First-principles data

Calculations on the (0001) hexagonal Fe4Mn2BaO11 surface in P63/mmc with r2SCAN+U yield a surface energy per unit area of 1.20 J/m2.
Calculations on orthorhombic IrMn2 in Pnma with DFT-r2SCAN yield a largest sphere-integrated spin magnetisation of 3.73 Bohr magnetons, a mean spin-splitting energy over the uppermost 1 eV of the occupied bands of 0.052 eV, an average spin splitting in the lowest 1 eV of unoccupied states of 0.057 eV, a max. current spin polarization P_max of 13 % and an energy of the lowest competing magnetic order relative to the lowest altermagnetic order of 9.1 meV per magnetic atom.
Calculations on hexagonal RbI in P63/mmc with HSE06+BSE yield a binding energy of the lowest zero-momentum exciton of 0.661 eV, a first bright exciton energy E_X of 4.194 eV and a refractive index at λ = 589 nm from the Bethe–Salpeter equation of 1.881. Measurements on RbI (Fm-3m) find an exciton binding energy of 0.5 eV (from Wannier series, n=1 and 2 lines, optical exciton series) and a refractive index of 1.647 (single crystal, at 589 nm, 298 K).
With HSE06+D3, we obtain for triclinic C4Br4S3 in P-1 (at 3 GPa) a calculated smallest valence-to-conduction band gap at the same k-point of 2.498 eV and an orientationally averaged effective hole mass (harmonic average) of 2.593 m₀.
With r2SCAN+rVV10, we obtain for monoclinic AcCe2Rb3S6 in C2/m an E_hull of 4 meV per atom, a cohesive energy E_c of 4.93 eV per atom, a crystal density of 4.33 g cm⁻³ and a ΔE_f with SOC of -2.141 eV per atom.
Calculations on NiMgSiO4 olivine with r2SCAN+U yield a bulk elastic modulus of 143 GPa.
Calculations on monoclinic Zn2CdSe3 in Cc with r2SCAN with spin–orbit coupling yield a Seebeck coefficient along the maximum-conductivity direction at zero doping and T = 900 K of -568 uV/K, an intrinsic Seebeck coefficient along the second most conductive axis at 900 K of -585 uV/K and a Seebeck coefficient S of the undoped material at 900 K along the principal axis of lowest conductivity of -566 uV/K.
With DFT-r2SCAN, we obtain for tetragonal InZn3Ba4 in I4/mmm a color coordinate L* of 83, an a* coordinate in CIELAB color space of 0.00, a b* of -3 and a chroma in the CIE L*a*b* colour space of 3.
Calculations on monoclinic TiCu2F8 in C2/m with DFT-r2SCAN yield a hole effective mass along the c axis of 1.4 m₀ and a b-axis hole mass m_h,b of 48 m₀.
Calculations on tetragonal In2ZnMg6 in P42/mnm with DFT-r2SCAN yield a color coordinate L* of 94, an a* coordinate in CIELAB color space of 0.00, a b* of 0.00 and a chroma in the CIE L*a*b* colour space of 0.00.
Calculations on KMgRhCl6 in P312 with r2SCAN+rVV10 yield a bulk elastic modulus of 24 GPa.
Calculations on the (001) tetragonal CaSeO4 surface in I41/a (2 O termination above CaSe) with DFT-r2SCAN yield a height of occupied surface states above the valence-band maximum (VBM) of 0.17 eV and a mean tensile surface stress (τ_11 + τ_22)/2 of 1.2 N/m.
Calculations on monoclinic PbS2C2N2 in C2/c with r2SCAN+rVV10 yield a ratio of bulk to shear moduli (K/G) of 2.03, a longitudinal acoustic velocity of 3.61 km/s, a transverse sound velocity of 1.97 km/s, a mean sound speed of 2.20 km/s, a Debye characteristic temperature of 248 K and a κ_min of 0.60 W/m-K.
With DFT-r2SCAN, we obtain for Ba(NH3)(BH4)2 in Pnma an a-axis hole mass m_h,a of 5.8 m₀, a b-axis hole mass m_h,b of 7.0 m₀ and a hole effective mass along the c axis of 13 m₀.
With DFT-HSE06, we obtain for AgBiO(AsO4) in C2/c a calculated SOC-corrected band gap of 0.00 eV.
With DFT-HSE06, we obtain for RhRuF6 in R-3 a calculated direct band gap of 2.65 eV.